Simulation summary

Compound  Space group  Functional  Result
Be1 F5 Fe1  C2/c  r2SCAN+U  heat of formation -3.0 eV atom⁻¹
Hg3TiMoO2F8  P21  r2SCAN with independent particles and HSE06's gap, at 589 nm  birefringence at 589 nm (if below the direct band gap) 0.599; real part of the refractive index at 589 nm (provided the direct gap exceeds the photon energy) 2.13